Formula; Symmetry; Functional; Result
Sn2S3Se; Ima2; DFT (PBEsol); volume of the conventional unit cell (24 atoms) 575.0 Å³
potassium monoferrite; #19; PBE+U; "volume of the conventional unit cell 266.9 Å³; number of formula units Z 4"
Hg2SSe; P1; PET-OMat-S (machine-learned potential); volume of the conventional unit cell (8 atoms) 231.2 Å³
Pb₃Y₅; #193; DFT (PBE); volume of the conventional unit cell (Z = 2) 474.4 Å³